DFT results

* Ba-Mg-Zn-Al compound BaMgZn4Al2 [R-3m]: r²SCAN spectral reflectance R(λ) at 450 nm 69 %, spectral reflectance R(λ) at 550 nm 63 %, spectral reflectance R(λ) at 633 nm 62 %, spectral reflectance R(λ) at 650 nm 62 %
* AgPSe [Pnma]: r²SCAN spectral reflectance R(λ) at 450 nm 36 %, spectral reflectance R(λ) at 550 nm 33 %, spectral reflectance R(λ) at 633 nm 32 %, spectral reflectance R(λ) at 650 nm 32 %